Formula	Symmetry	System	Method	Result
WRu₂Ni	I4/mmm, tetragonal	-	SevenNet-0 (machine-learned potential)	volume 13.7 Å³/atom
Li₃MoO₃F₃	R3, rhombohedral	at 1.5 GPa	HSE06	calculated band gap 5.64 eV